Within DFT-PBEsol, Ti₂ZrHfBa₄O₁₂ (I4/mmm, No. 139) is found to have a cell volume V of 542.9 Å³, a number of formula units Z of 2 and a volume per atom of 13.57 Å³.

ordered Sc₀.₇₅Al₀.₂₅N (P4/mmm, No. 123) was studied in DFT (r2SCAN), where its cell volume V (8 atoms) equals 85.76 Å³.

ordered Hf₀.₅Ti₀.₅Ge (Pmma, No. 51) was studied in PET-MAD-S 1.6 (machine-learned potential), where its unit cell volume (8 atoms) equals 137.4 Å³.

Within MACE-MPA-0 (machine-learned potential), Sc4RhLi2Ga (R-3m) is found to have a unit cell volume (hexagonal axes, Z = 3) of 442.9 Å³ and a volume per atom of 18.45 Å³.

Within DFT (r2SCAN), RuNi₂Co (I4/mmm, No. 139) is found to have a volume of the unit cell of 177.9 Å³ and a number of atoms in the cell of 16.

Within r²SCAN+rVV10, Ti₂O₃(OH)₂·2H₂O (C2/m, No. 12) is found to have a cell volume (90 atoms) of 786.6 Å³ and a volume per atom of 8.740 Å³.

Within hybrid DFT (HSE06), WV₇Lu₃SiO₂₄ (P1, No. 1) is found to have a unit-cell volume (Z = 1) of 410.4 Å³.

brucite MgH₂O₂ was studied in MACE-MPA-0+D3(BJ) (machine-learned potential), where its unit cell volume equals 39.96 Å³ and its number of formula units Z equals 1.

CuTi₂ZrN (P4/mmm, No. 123) was studied in PET-MAD-S 1.6 (machine-learned potential), where its volume of the conventional unit cell (Z = 1) equals 72.84 Å³ and its volume per atom equals 14.57 Å³.

TiHf₂C₂N (P3m1, No. 156) was studied in DFT (r2SCAN), where its unit-cell volume (Z = 1) equals 68.97 Å³.

Within DFT (r2SCAN), ZnDyCsSe₃ (Cmcm, No. 63) is found to have a conventional cell volume (24 atoms) of 731.0 Å³.

AlTbB₄ (Cmmm, No. 65) was studied in DFT (r2SCAN), where its volume of the conventional unit cell (Z = 4) equals 245.8 Å³.

Within DFT (r2SCAN), Ga₂Ca₃Ge₃O₁₂ garnet is found to have a unit cell volume of 1840 Å³ and a number of formula units Z of 8.

Pd₂Be₂ZnS₅ (I4̄m2, No. 119) was studied in DFT (r2SCAN), where its unit cell volume equals 343.4 Å³ and its number of formula units Z equals 2.

Within HSE12, WTl₂O₄ (I4̄2m, No. 121) is found to have a cell volume (14 atoms) of 389.1 Å³ and a volume per atom of 27.80 Å³.

Within hybrid DFT (HSE06), Cd₂Li₂KCsO₄ (Cm, No. 8) is found to have a unit cell volume (20 atoms) of 331.1 Å³ and a volume per atom of 16.55 Å³.

Within DFT-PBE, Zn₄SSeTe₂ (Cm, No. 8) is found to have a volume of the unit cell of 413.8 Å³, a number of atoms in the cell of 16 and a volume per atom of 25.86 Å³.

Within DFT (r2SCAN), Al₅FeY (P4/mmm, No. 123) is found to have a cell volume V (Z = 1) of 122.5 Å³.

Within r²SCAN+rVV10, Y₈C₃S (R3̄m, No. 166) is found to have a unit cell volume (hexagonal axes) of 857.9 Å³, a number of formula units Z of 3 and a volume per atom of 23.83 Å³.

CuPt-ordered AlGaAs₂ was studied in PET-OMAD-S (machine-learned potential), where its unit cell volume (hexagonal axes) equals 274.0 Å³ and its number of formula units Z equals 3.

Tl₂BaSe₂O₈ (R3̄m, No. 166) was studied in SOGGA, where its cell volume (hexagonal axes) equals 645.7 Å³ and its number of atoms in the cell equals 39.

Within DFT (LDA), ordered Sc₀.₅In₀.₅N (I4₁/amd, No. 141) is found to have a cell volume (16 atoms) of 186.7 Å³.

Ru₂MoTi (P4/mmm, No. 123) was studied in MACE-MPA-0 (machine-learned potential), where its unit cell volume (Z = 1) equals 58.10 Å³.

Within DFT-PBEsol, NbK₂Br₂I₄ (C2/m, No. 12) is found to have a unit cell volume of 638.4 Å³ and a number of formula units Z of 2.

ScBiO3 (Cm) was studied in DFT-PBEsol, where its unit-cell volume equals 275.3 Å³ and its number of formula units Z equals 4.

NiFeSb₆ (Pn3̄, No. 201) was studied in r²SCANh, where its cell volume V equals 743.7 Å³ and its number of formula units Z equals 4.

Within r²SCAN+rVV10, BiMgBaCl (P4/nmm, No. 129) is found to have a conventional cell volume of 248.3 Å³ and a number of formula units Z of 2.

Ni₁₂PtFeCo₄ (P1̄, No. 2) was studied in DFT (r2SCAN), where its volume of the unit cell equals 197.1 Å³, its number of formula units Z equals 1 and its volume per atom equals 10.95 Å³.

NiFe9 (P-6m2) was studied in MACE-MPA-0 (machine-learned potential), where its cell volume equals 108.1 Å³ and its number of formula units Z equals 1.

Within DFT (r2SCAN), NiMnBaAs₂ (P4/nmm, No. 129) is found to have a cell volume of 217.3 Å³, a number of atoms in the cell of 10 and a volume per atom of 21.73 Å³.

Within r²SCAN+D3(BJ), AlSCl (R3m) is found to have a cell volume V (hexagonal axes, Z = 3) of 206.5 Å³.

Within hybrid DFT (HSE06), PdNi₂Co (R3̄m, No. 166) (remark: doubtful: the cells may be in different spin or electronic states, so their differences needn't come from the stated change) is found to have a volume of the unit cell (hexagonal axes, 12 atoms) of 157.4 Å³.